Calculated properties

| Formula | Symmetry | Functional | Result |
|---|---|---|---|
| Cu(O2)F2 | C2/m, no. 12 | r2SCAN+rVV10 | computed least direct gap slope with log volume 1.80 eV; log moment slope with log volume 0.09; hydrostatic bulk modulus 14.8 GPa |
| lead zirconium titanium oxide (Pb5Zr3Ti2O15) | Cm, no. 8 | DFT-r2SCAN | computed least direct gap slope with log volume 1.86 eV; hydrostatic bulk modulus 114 GPa |